Simulation summary

## Fe2AsS3 (Pm)
r2SCAN meta-GGA results
unit cell volume (Z = 1): 85.32 Å³